formula	symmetry	functional	result
Sc3LaC	Pm-3m	rSCAN	unit cell volume 106.5 Å³; number of atoms in the cell 5
K2RuONI5	Pnma	r2SCAN+rVV10	volume of the unit cell 1305 Å³; number of formula units Z 4
Tl2CdZnF6	P4/mmm	PBEsol+U	unit cell volume 153.8 Å³; number of atoms in the cell 10; volume per atom 15.38 Å³
HfTi2ZrN4	P3m1	PBEsol	unit cell volume 83.87 Å³; number of formula units Z 1; volume per atom 10.48 Å³
La3Ag4Si4	Immm	r2SCAN	conventional cell volume 483.6 Å³; number of formula units Z 2
Co3N	P6322	r2SCAN	unit cell volume 77.36 Å³; number of atoms in the cell 8
KPbSb	P63mc	LDA	unit-cell volume (6 atoms) 209.6 Å³
HfPd	Cmcm	r2SCAN	cell volume V 147.8 Å³; number of formula units Z 4